TlSeS2 in P1 by r2SCAN+rVV10 => hole mass (at 7° from the normal to the ab plane) 0.62 m_e, hole mass (at 15° from a) 1.1 m_e, hole mass (at 7° from b) 2.2 m_e
triclinic C16H13ClN2S in P-1 by r2SCAN+rVV10 => bulk modulus 11 GPa
P21/m ZrS3(001) on P4/nmm BaHI(001) by r2SCAN+rVV10 => work of separation 0.196 J/m², shortest distance across 3.55 Å, interface dipole -0.0849 eV
tetragonal UNi2P2 in I4/mmm, +2.25% uniaxial strain along [110] by DFT-PBEsol => magnetic moment 0.35 μB per atom
monoclinic LiAgV2O4F4 in P2/c by r2SCAN + SOC => valence spin splitting 0.00 meV, valence spin splitting coefficient α 0.00 eV Å, conduction spin splitting 0.00 meV, conduction spin splitting coefficient α 0.00 eV Å
monoclinic Tl3Y2BiS6 in C2/m by r2SCAN+rVV10 => energy above hull 0.0 meV/atom, cohesive energy 4.39 eV/atom, density 6.32 g/cm³, formation energy with spin-orbit coupling -1.258 eV/atom
BaB2O4 in R-3c by DFT-r2SCAN => energy above hull 8 meV/atom, cohesive energy 6.58 eV/atom, density 3.72 g/cm³; vs lab value: BaB2O4 (β, R3c): density = 3.85 g/cm³ (298 K)
Zn3SeS2 in Cc, Al on Zn's site, site 4a at 0 0.08 0 by DFT-HSE06 => transition level above valence band (+1/0) 2.95 eV, transition level below conduction band (+1/0) 0.03 eV
orthorhombic ZrSnSb in Fddd by DFT-r2SCAN => permittivity at 633 nm (ε1) 4.6, permittivity at 633 nm (ε2) 25
TiCo4Ge6 in I-42m by DFT-r2SCAN => resistivity times mean free path along worst axis 28.1 ×10⁻¹⁶ Ω m²
Ba2Zn2O2TeSe in P3m1 by DFT-r2SCAN => distance to the next valence band 0.00 eV
tetragonal Ti4CoNi in P4/mmm by DFT-r2SCAN => wavelength (dip in reflectance) 430 nm, reflectance (dip in reflectance) 49 %
FeTi(PO4)2 in P1 by DFT-HSE06 => sizes of the largest moments within atomic spheres (Fe) 3.56 μB
hexagonal ordered W0.5Mo0.5Te2 in P-6m2, at 600 K by r2SCAN+rVV10 => lattice thermal conductivity within one 100 nm grain (a) 7.8 W/(m K), lattice thermal conductivity within one 100 nm grain (b) 7.8 W/(m K), lattice thermal conductivity within one 100 nm grain (c) 0.37 W/(m K)
trigonal Ca2Au6Sb in P-3m1 by DFT-r2SCAN => shear modulus 15.5 GPa, Young's modulus 43.8 GPa, Poisson ratio 0.41, density 11.7 g/cm³, hydrostatic bulk modulus 85.2 GPa, universal anisotropy index 5.9
tetragonal ordered Cd0.2Zn0.8O in I-4m2, Al-on-Zn substitution (Al_Zn), site 4e at 0 0 0.39 by DFT-HSE06 => transition level above valence band (+1/0) 1.86 eV, transition level below conduction band (+1/0) 0.02 eV
tetragonal Sr2Ca2BiSbO in I4mm by r2SCAN+rVV10 => rms displacement along one axis at 0 K (Sr) 0.045 Å, rms displacement along one axis at 0 K (Ca) 0.050 Å, rms displacement along one axis at 0 K (Bi) 0.034 Å, rms displacement along one axis at 0 K (Sb) 0.039 Å, rms displacement along one axis at 0 K (O) 0.065 Å
rhombohedral V2Be3Si in R-3m by DFT-r2SCAN => bulk modulus 186 GPa
monoclinic Ca3RuGa3 in C2/m by DFT-r2SCAN => field gradient Vzz (Ru) -2.59 ×10²¹ V/m², field gradient's asymmetry (Ru) 0.14, quadrupole coupling size (Ru) 28.8 MHz, highest NQR line (Ru) 8.62 MHz
monoclinic Mg2TaN3 in C2/m by DFT-HSE06 => computed band gap 2.15 eV
orthorhombic GdSeBr in Pmmn by r2SCAN+rVV10 => Neel temperature 4.2 K, mean field temperature 11 K, Curie Weiss temperature -21 K
monoclinic RbCoHfS3 in P21/m by DFT-r2SCAN => electrons per atom (filled shells, Rb 4p) 6.0, band centre from the valence band top (filled shells, Rb 4p) -11.78 eV, electrons per atom (filled shells, Co 3d) 7.7, band centre from the valence band top (filled shells, Co 3d) -2.20 eV, electrons per atom (filled shells, Hf 5d) 2.7, electrons per atom (filled shells, S 3p) 4.8
single-layer ZrS2/Re(0001) interface by r2SCAN+rVV10 => unrelaxed work of separation 1.68 J/m², spacing 2.16 Å, work function of the contact 4.98 eV
RbCa2Ta3O10 in P4/mmm by DFT-r2SCAN (remark: has imaginary modes; without LO-TO splitting) => highest zone-center phonon 936 cm⁻¹